Simulation summary

Formula & Symmetry & Case & Functional & Remark & Energy relative to the I4/mmm order [meV/atom] \\
\hline
Au$_2$Cu & Fmmm & I4mm order & rMS-RPBEl & doubtful: it includes the strain energy of another functional's geometry & 0.132 \\
V$_6$WPd & Cmmm & - & MACE-MPA-0 (machine-learned potential) & - & -12.39 \\